Formula  Symmetry  Theory  Remark  Result
ordered Hg₀.₅Zn₀.₅S  No. 160  the Wannier-Mott model (on r²SCAN's masses and permittivity)  by the Wannier-Mott model  first singlet exciton binding energy using G0W0 levels 0.019 eV
C₁₃H₁₂Cl₂O₆Zn  No. 2  r²SCAN+rVV10  -  Zn-site Vzz 6.56 ×10²¹ V/m²; zinc electric field gradient (EFG) asymmetry parameter 0.32; Zn quadrupolar coupling magnitude 19.4 MHz; Zn NQR frequency ν_NQR (highest line) 5.69 MHz
CeS₃  No. 63  r²SCAN+rVV10  -  c-axis electron effective mass 7.8 m₀; electron effective mass along [100] 21 m₀
RuFeP₂  No. 26  r²SCAN  -  ΔEf -0.51 eV atom⁻¹